Calculated properties

We ran HSE06, on the structure from r2SCAN, of the electrons alone, at long wavelengths on zircon-type hafnium silicate and found that its birefringence in HSE06 is 0.053 and its refractive index in HSE06 is 1.881. When GeSiO4 in No. 82 is calculated with HSE06, on the structure from r2SCAN, of the electrons alone, at long wavelengths, the birefringence in HSE06 is 0.007 and the refractive index in HSE06 is 1.521.